I-Cu2WSe4 / r2SCAN / maximum eigenvalue of the hole effective-mass tensor 16.082 m_e / energy separation between the highest and second-highest valence bands at the VBM k-point 0.06 eV
Zn4AlPS4 [I-4] / r2SCAN / maximum eigenvalue of the hole effective-mass tensor 1.19 m_e / energy separation between the highest and second-highest valence bands at the VBM k-point 0.00 eV / min[E_CB2(k) − E_CB1(k)] for k near the CBM 2.06 eV / minimum splitting between the top two valence bands near the VBM 0.00 eV
BeB2CN4 [Cm] / r²SCAN+rVV10 / maximum eigenvalue of the hole effective-mass tensor 3.34 m_e / energy separation between the highest and second-highest valence bands at the VBM k-point 0.97 eV / smallest vertical gap to the next band up among states near the conduction band edge 0.84 eV / minimum same-k energy spacing between the topmost valence band and the next near the valence band maximum 0.48 eV
Sn(SCN)2 [P-1] / r²SCAN+rVV10 / maximum eigenvalue of the hole effective-mass tensor 4.71 m_e / energy separation between the highest and second-highest valence bands at the VBM k-point 0.27 eV / smallest vertical gap to the next band up among states near the conduction band edge 0.52 eV / minimum splitting between the top two valence bands near the VBM 0.01 eV
monoclinic Sr2Sb2O2Se3 [C2/m, #12] / r2SCAN / maximum eigenvalue of the hole effective-mass tensor 1.59 m_e / energy separation between the highest and second-highest valence bands at the VBM k-point 1.88 eV / smallest vertical gap to the next band up among states near the conduction band edge 0.62 eV / minimum splitting between the top two valence bands near the VBM 1.71 eV / abs(Ec↑ − Ec↓) 0.00 eV / splitting between the spin-up and spin-down valence band maxima 0.00 eV
cubic Li9Ag3Sb4 [P-43m, #215] / r2SCAN / maximum eigenvalue of the hole effective-mass tensor 0.29 m_e / energy separation between the highest and second-highest valence bands at the VBM k-point 0.18 eV / smallest vertical gap to the next band up among states near the conduction band edge 0.00 eV / minimum splitting between the top two valence bands near the VBM 0.00 eV / abs(Ec↑ − Ec↓) 0.00 eV / splitting between the spin-up and spin-down valence band maxima 0.00 eV
tetragonal Li2SnGeS4 [I-42m, #121] / r2SCAN / maximum eigenvalue of the hole effective-mass tensor 0.72 m_e / energy separation between the highest and second-highest valence bands at the VBM k-point 0.50 eV / smallest vertical gap to the next band up among states near the conduction band edge 0.38 eV / minimum splitting between the top two valence bands near the VBM 0.29 eV / heaviest directional mass among electrons and holes 0.91 m_e